First-principles data

TiNi2Pd6 (C2/m)
functional: r2SCAN meta-GGA
resistivity times mean free path along worst axis: 15.5 ×10⁻¹⁶ Ω m²
spin polarisation of current: 23 %

Mg4InGa (P4/mmm)
functional: r2SCAN meta-GGA
resistivity times mean free path along worst axis: 17.4 ×10⁻¹⁶ Ω m²

Ca2Ni3Si2 (C2/m)
functional: r2SCAN meta-GGA
resistivity times mean free path along worst axis: 76.6 ×10⁻¹⁶ Ω m²

Ca5Au2Sn (I4/mcm)
functional: r2SCAN meta-GGA
resistivity times mean free path along worst axis: 41.1 ×10⁻¹⁶ Ω m²

Hf2GaAs3 (P-4m2)
functional: r2SCAN meta-GGA
resistivity times mean free path along worst axis: 58.5 ×10⁻¹⁶ Ω m²

Ho2Pt (Pnma)
functional: r2SCAN meta-GGA
resistivity times mean free path along worst axis: 34.6 ×10⁻¹⁶ Ω m²

V2W2Al (C2/m)
functional: r2SCAN meta-GGA
resistivity times mean free path along worst axis: 23.1 ×10⁻¹⁶ Ω m²

CuAg14In (Amm2)
functional: r2SCAN meta-GGA
resistivity times mean free path along worst axis: 11.8 ×10⁻¹⁶ Ω m²

Ti3Mn2Cu (P4/mmm)
functional: r2SCAN meta-GGA
resistivity times mean free path along worst axis: 13.4 ×10⁻¹⁶ Ω m²
spin polarisation of current: 14 %

Y3Ni3Ga8 (C2/m)
functional: r2SCAN meta-GGA
resistivity times mean free path along worst axis: 37.0 ×10⁻¹⁶ Ω m²

LaYMgZn (P4mm)
functional: r2SCAN meta-GGA
resistivity times mean free path along worst axis: 25.5 ×10⁻¹⁶ Ω m²
spin polarisation of current: -21 %

FeNiSn4 (P4/mcc)
functional: r2SCAN meta-GGA
resistivity times mean free path along worst axis: 18.5 ×10⁻¹⁶ Ω m²
spin polarisation of current: 67 %